First-principles data

When LiCaInN2 (P21/c, no. 14) is calculated with r2SCAN meta-GGA, the cell volume V is 269.6 Å³ and the number of atoms in the cell is 20. When Nb2ReZn (P4/mmm, no. 123) is calculated with r2SCAN meta-GGA, the unit-cell volume is 64.59 Å³, the number of formula units Z is 1 and the volume per atom is 16.15 Å³.